Calculated properties

We ran r²SCAN on Ba2Rh3PtSn4 in P-4m2 and found that its intensity reflection coefficient at 450 nm is 42 %, its intensity reflection coefficient at 550 nm is 52 %, its intensity reflection coefficient at 633 nm is 56 % and its intensity reflection coefficient at 650 nm is 57 %.
We ran HSE06+D3 on COS in #160 (at 1.5 gigapascals) and found that its electron effective mass is 1.32 m_0.
When CaRh$_6$P$_4$ in #187 is calculated with r²SCAN, the mean imaginary part of the interband dielectric function from 800 to 2500 nm is 26.
We ran r²SCAN on Zn$_4$MnSe$_4$S in #44 and found that its density of states effective mass for electrons is 0.19 m_0, its conduction band effective density of states N$_c$ at 300 K is 2.1e+18 per cm³, its spacing of the two lowest conduction bands in the spin channel of the CBM is 0.53 eV, its hole eff. mass is 0.96 m_0, its hole DOS effective mass is 1.7 m_0 and its N$_v$ at 300 K is 5.6e+19 per cm³.